First-principles data

Boltzmann equation in r2SCAN+U gives K3Na3Ni4O8 [P1] (temperature: 300) (remark: without scattering by spins) a mean phonon thermal conductivity κph at 300 K calculated using r2SCAN with a Hubbard U correction of 1.45 W m-1 K-1, a smallest principal value of the lattice thermal conductivity tensor at 300 K from the Boltzmann transport equation with r²SCAN+U of 0.67 W m-1 K-1 and a ratio of maximum to minimum directional lattice thermal conductivity at 300 K from the Boltzmann transport equation with r2SCAN+U of 3.51.
PET-MAD-S 1.6 (machine-learned potential) gives hexagonal ORa [P6_3mc, No. 186] a compression modulus of 43 GPa.
r2SCAN gives monoclinic Na2S2SbScSe2 [P2/m, No. 10] a harmonic average of the effective mass of holes over crystal directions of 0.376 m0.
r2SCAN gives cubic Am2Ge2O7 [Fd-3m, No. 227] (at 600 K) a κ_lat of 4.0 W m-1 K-1, an isotopically pure lattice thermal conductivity of 4.0 W m-1 K-1, a lattice thermal conductivity at a grain size of 100 nm of 3.1 W m-1 K-1, a lattice contribution to the thermal diffusivity of 1.2 mm²/s, a CV of 3.30 MJ/(m³ K) and a heat-capacity-weighted anharmonic linewidth-to-frequency ratio in percent of 4.2.
r2SCAN+rVV10 with HSE06 band edges predicts that CdF2(111) (fluorite type) with a W(110) overlayer has an n-type Schottky barrier of 0.28 eV.
r2SCAN+rVV10 gives Sn0.56In0.2Si0.15Ga0.09O1.86 glass (remark: a learned potential made the glass) a harmonic heat capacity at 100 K of 0.166 J g⁻¹ K⁻¹, a harmonic heat capacity at 150 K of 0.248 J g⁻¹ K⁻¹, a harmonic heat capacity at 200 K of 0.314 J g⁻¹ K⁻¹, a harmonic heat capacity at 250 K of 0.364 J g⁻¹ K⁻¹, a harmonic heat capacity at 300 K of 0.401 J g⁻¹ K⁻¹ and a harmonic heat capacity at 400 K of 0.451 J g⁻¹ K⁻¹.
r2SCAN predicts that tetragonal AsORuSm [P4/nmm, No. 129] has a mean vibrational wavenumber of the Sm sublattice of 128 cm-1, a mean vibrational wavenumber of the Ru sublattice of 183 cm-1, a mean vibrational wavenumber of the As sublattice of 204 cm-1 and a mean vibrational wavenumber of the O sublattice of 406 cm-1.
r2SCAN+U gives orthorhombic CaMn2O6Y [Pmn2_1, No. 31] an elastic stiffness constant C44 of 54.6 GPa, an elastic stiffness constant C55 of 95.7 GPa and an elastic stiffness constant C66 of 116 GPa.
PET-OMat-S (machine-learned potential) gives tetragonal AgGaTe4Zn2 [I-42m, No. 121] a GH of 17.95 GPa, an E_Hill of 46.96 GPa, a C11 of 57.05 GPa, a C12 of 33.82 GPa, a C13 of 33.17 GPa and a C33 of 53.31 GPa.
r2SCAN predicts that MgSn2O5 [Cmcm] has a dimensionless Fröhlich coupling strength for electrons of 1.37, a polaron binding energy E_pol (electron) of 98 meV, a polaronic electron mass of 0.38 m0, a Fröhlich coupling constant α for holes of 3.82, a hole polaron stabilization energy of 289 meV and an effective longitudinal optical phonon frequency of 71 meV.
r2SCAN with spin–orbit coupling predicts that positive charge carriers (holes) in trigonal Ba3HfO9Sn2 [P-3m1, No. 164] has a thermoelectric power at 600 K and a carrier density of 1e+18 cm⁻³ of 802 μV K⁻¹, a thermoelectric power at 600 K and a carrier density of 1e+19 cm⁻³ of 604 μV K⁻¹, a thermoelectric power at 600 K and a carrier density of 1e+20 cm⁻³ of 405 μV K⁻¹ and a thermoelectric power at 600 K and a carrier density of 1e+21 cm⁻³ of 208 μV K⁻¹.
r2SCAN+rVV10 predicts that monoclinic Cl4NpRb [C2/c, No. 15] has a convex hull distance ΔE_hull of 110 meV/atom, a cohesive energy per atom of 4.21 eV atom⁻¹, a density of 4.13 g cm⁻³ and a SOC-corrected formation energy of -2.339 eV atom⁻¹.
r2SCAN gives tetragonal Cu3HfPt4 [I4/mmm, No. 139] an absorption cross section per unit volume of a small sphere in water from 400 to 700 nm of 11 μm²/μm³ and an absorption cross section per unit volume of a small sphere in water from 700 to 1350 nm of 5.1 μm²/μm³.
r2SCAN with HSE06 band edges gives Cd vacancy in Ag2CdSiS4 [Pmn21] (remark: further charges may be stable) an acceptor ionization energy (1-/0) of 0.10 eV, a transition level ε(1-/0) measured down from the CBM of 2.10 eV, a transition level ε(2-/1-) measured from the VBM of 0.91 eV and a transition level ε(2-/1-) measured down from the CBM of 1.29 eV.
r2SCAN+rVV10 predicts that monoclinic F10Sb2Sr [Cc, No. 9] has an EFG tensor eigenvalue Vzz for Sr of -4.47 ×10²¹ V/m², a Sr quadrupolar asymmetry parameter ηQ of 0.70, a magnitude of e²qQ/h at the Sr site of 33.0 MHz and a highest Sr NQR frequency of 5.27 MHz.
r2SCAN gives orthorhombic B4Cr(011) [Immm, No. 71] (B termination above B) an E_vac − EF of 5.5 eV.